Within r2SCAN, the Ti-Fe-Pt compound TiFe₂Pt₃ in Pmmm is found to have a ΔE_hull of 30 meV atom⁻¹, a cohesive energy of 5.78 eV/atom, a DOS at the Fermi level of 0.47 per eV per atom, a γ_bare of 6.60 mJ/(mol K²), a volumetric mass density of 14.38 g/cm³ and a formation energy per atom including spin-orbit coupling of -0.590 eV/atom.
Within r2SCAN, CaScZrPt2 in I-4m2 is found to have a ΔE_hull of 53 meV atom⁻¹, a cohesive energy of 5.63 eV/atom, a DOS at the Fermi level of 0.76 per eV per atom, a γ_bare of 8.90 mJ/(mol K²), a volumetric mass density of 8.26 g/cm³ and a formation energy per atom including spin-orbit coupling of -0.991 eV/atom.
Within r2SCAN, the cerium yttrium bismuth oxide CeYBiO₂ in I4mm is found to have a ΔE_hull of 9 meV atom⁻¹, a cohesive energy of 6.11 eV/atom, a DOS at the Fermi level of 0.50 per eV per atom, a γ_bare of 5.85 mJ/(mol K²), a volumetric mass density of 7.46 g/cm³ and a formation energy per atom including spin-orbit coupling of -2.897 eV/atom.
the terbium aluminum germanide Tb₂Al₃Ge₄ in Cmce was studied in r2SCAN, where its ΔE_hull equals 55 meV atom⁻¹, its DOS at the Fermi level equals 0.23 per eV per atom, its γ_bare equals 4.77 mJ/(mol K²) and its volumetric mass density equals 6.61 g/cm³.
the Nb-In compound Nb₁₃In₃ in Amm2 was studied in r2SCAN, where its ΔE_hull equals 53 meV atom⁻¹, its cohesive energy equals 5.69 eV/atom, its DOS at the Fermi level equals 0.91 per eV per atom, its γ_bare equals 34.4 mJ/(mol K²) and its volumetric mass density equals 8.62 g/cm³.
Within r2SCAN, Sc2PtSn2 in C2/m is found to have a ΔE_hull of 88 meV atom⁻¹, a cohesive energy of 4.91 eV/atom, a DOS at the Fermi level of 0.67 per eV per atom, a γ_bare of 7.90 mJ/(mol K²), a volumetric mass density of 8.02 g/cm³ and a formation energy per atom including spin-orbit coupling of -0.849 eV/atom.
Within r2SCAN, the Ag-Au compound Ag₈Au₃ in C2/m is found to have a ΔE_hull of 1 meV atom⁻¹, a cohesive energy of 3.08 eV/atom, a DOS at the Fermi level of 0.26 per eV per atom, a γ_bare of 6.8 mJ/(mol K²), a volumetric mass density of 12.66 g/cm³ and a formation energy per atom including spin-orbit coupling of -0.058 eV/atom.
Within r2SCAN, ZrNb5C4 in C2/m is found to have a ΔE_hull of 86 meV atom⁻¹, a cohesive energy of 7.46 eV/atom, a DOS at the Fermi level of 0.40 per eV per atom, a γ_bare of 9.4 mJ/(mol K²) and a volumetric mass density of 7.43 g/cm³.
the Ta-Rh compound TaRh₂ in Pnma was studied in r2SCAN, where its ΔE_hull equals 12 meV atom⁻¹, its cohesive energy equals 6.90 eV/atom, its DOS at the Fermi level equals 0.43 per eV per atom, its γ_bare equals 3.03 mJ/(mol K²), its volumetric mass density equals 14.16 g/cm³ and its formation energy per atom including spin-orbit coupling equals -0.625 eV/atom.
La₃RhPdPtSn₃ in P6̄ was studied in r2SCAN, where its ΔE_hull equals 0.0 meV atom⁻¹, its cohesive energy equals 5.15 eV/atom, its DOS at the Fermi level equals 0.31 per eV per atom, its γ_bare equals 6.57 mJ/(mol K²), its volumetric mass density equals 9.18 g/cm³ and its formation energy per atom including spin-orbit coupling equals -1.056 eV/atom.
the La-Ni-Cu compound La₂Ni₁₆Cu in R3m was studied in r2SCAN, where its ΔE_hull equals 25 meV atom⁻¹, its cohesive energy equals 4.66 eV/atom, its DOS at the Fermi level equals 1.02 per eV per atom, its γ_bare equals 46.0 mJ/(mol K²) and its volumetric mass density equals 8.75 g/cm³.
Within r2SCAN, the lanthanum scandium sulfide LaScS₂ in R3m is found to have a ΔE_hull of 88 meV atom⁻¹, a cohesive energy of 5.66 eV/atom, a DOS at the Fermi level of 0.28 per eV per atom, a γ_bare of 2.64 mJ/(mol K²) and a volumetric mass density of 4.75 g/cm³.
Within r2SCAN, the Ba-Ag-Cd compound BaAg₃Cd₂ in P6/mmm is found to have a ΔE_hull of 5 meV atom⁻¹, a cohesive energy of 2.35 eV/atom, a DOS at the Fermi level of 0.39 per eV per atom, a γ_bare of 5.46 mJ/(mol K²) and a volumetric mass density of 7.87 g/cm³.
Y3Ru2Cu in P4/mmm was studied in r2SCAN, where its ΔE_hull equals 7 meV atom⁻¹, its cohesive energy equals 5.13 eV/atom, its DOS at the Fermi level equals 0.53 per eV per atom, its γ_bare equals 7.56 mJ/(mol K²) and its volumetric mass density equals 7.36 g/cm³.
Within r2SCAN, ScNi5 in P6/mmm is found to have a ΔE_hull of 14 meV atom⁻¹, a cohesive energy of 4.81 eV/atom, a DOS at the Fermi level of 0.71 per eV per atom, a γ_bare of 10.08 mJ/(mol K²) and a volumetric mass density of 7.50 g/cm³.
Within r2SCAN, the Sr-Mg-Ga compound Sr₃Mg₄Ga₄ in Immm is found to have a ΔE_hull of 38 meV atom⁻¹, a cohesive energy of 2.49 eV/atom, a DOS at the Fermi level of 0.61 per eV per atom, a γ_bare of 15.8 mJ/(mol K²) and a volumetric mass density of 3.74 g/cm³.
Within r2SCAN, the Ce-Ru-In compound CeRuIn₅ in P4/mmm is found to have a ΔE_hull of 2 meV atom⁻¹, a cohesive energy of 3.60 eV/atom, a DOS at the Fermi level of 0.48 per eV per atom, a γ_bare of 7.91 mJ/(mol K²) and a volumetric mass density of 8.17 g/cm³.
the Ba-Zn compound BaZn₁₃ in Fm3̄c was studied in r2SCAN, where its ΔE_hull equals 0.0 meV atom⁻¹, its cohesive energy equals 1.73 eV/atom, its DOS at the Fermi level equals 0.15 per eV per atom, its γ_bare equals 5.0 mJ/(mol K²) and its volumetric mass density equals 7.24 g/cm³.
Within r2SCAN, α-Rh₂As is found to have a ΔE_hull of 0.0 meV atom⁻¹, a cohesive energy of 5.11 eV/atom, a DOS at the Fermi level of 0.34 per eV per atom, a γ_bare of 2.40 mJ/(mol K²) and a volumetric mass density of 10.11 g/cm³.
the strontium scandium oxide SrSc₄O₆ in Cmcm was studied in r2SCAN, where its ΔE_hull equals 78 meV atom⁻¹, its cohesive energy equals 6.61 eV/atom, its DOS at the Fermi level equals 0.33 per eV per atom, its γ_bare equals 8.5 mJ/(mol K²) and its volumetric mass density equals 4.55 g/cm³.
Ca₄GeP in P4/mmm was studied in r2SCAN, where its ΔE_hull equals 23 meV atom⁻¹, its cohesive energy equals 3.50 eV/atom, its DOS at the Fermi level equals 0.41 per eV per atom, its γ_bare equals 5.88 mJ/(mol K²) and its volumetric mass density equals 2.57 g/cm³.
Mn5Si3-type Zr5Si3 in P63/mcm was studied in r2SCAN, where its ΔE_hull equals 22 meV atom⁻¹, its cohesive energy equals 6.17 eV/atom, its DOS at the Fermi level equals 0.37 per eV per atom, its γ_bare equals 6.88 mJ/(mol K²) and its volumetric mass density equals 5.82 g/cm³. In the lab, it shows a Sommerfeld coefficient of 23.36 mJ/(mol K²) (low-temperature specific heat) and a density of 5.9 g/cm³.
Within r2SCAN+rVV10, MgB in R-3m is found to have a ΔE_hull of 14 meV atom⁻¹, a cohesive energy of 4.18 eV/atom, a DOS at the Fermi level of 0.23 per eV per atom, a γ_bare of 1.06 mJ/(mol K²) and a volumetric mass density of 2.32 g/cm³.
Within r2SCAN, the Sr-Ag-Zn compound Sr₂AgZn₃ in Fmmm is found to have a ΔE_hull of 10 meV atom⁻¹, a cohesive energy of 2.07 eV/atom, a DOS at the Fermi level of 0.64 per eV per atom, a γ_bare of 9.00 mJ/(mol K²) and a volumetric mass density of 5.19 g/cm³.